Calculated properties

With r²SCAN, we obtain for ZnNb$_{6}$Te$_{8}$ (P$\bar{3}$) a formation energy relative to the convex hull of 81 meV per atom, a cohesive energy (E$_{coh}$) of 4.34 eV atom⁻¹, a density of states at the Fermi level of 0.44 per eV per atom, a bare Sommerfeld coefficient of 15.6 mJ/(mol K²), a ρ$_{calc}$ of 7.43 g/cm3 and a formation energy per atom including spin-orbit coupling of -0.450 eV atom⁻¹.
Calculations on La$_{2}$Ag$_{3}$Al (Cm) with r²SCAN yield a formation energy relative to the convex hull of 16 meV per atom, a cohesive energy (E$_{coh}$) of 3.70 eV atom⁻¹, a density of states at the Fermi level of 0.64 per eV per atom, a bare Sommerfeld coefficient of 9.00 mJ/(mol K²) and a ρ$_{calc}$ of 7.18 g/cm3.
With r²SCAN, we obtain for TaFeIrPt (Pmmm) a formation energy relative to the convex hull of 42 meV per atom, a cohesive energy (E$_{coh}$) of 6.89 eV atom⁻¹, a density of states at the Fermi level of 0.33 per eV per atom, a bare Sommerfeld coefficient of 3.16 mJ/(mol K²), a ρ$_{calc}$ of 17.79 g/cm3 and a formation energy per atom including spin-orbit coupling of -0.537 eV atom⁻¹.
Measurements on Mn2F5 (phase not stated) find a density of 3.93 g/cm³ (powder, X-ray density from the cell, X-ray diffraction). Calculations on Mn$_{2}$F$_{5}$ (C2/c) with r²SCAN+U yield a formation energy relative to the convex hull of 47 meV per atom, a density of states at the Fermi level of 0.10 per eV per atom, a bare Sommerfeld coefficient of 1.61 mJ/(mol K²) and a ρ$_{calc}$ of 4.37 g/cm3.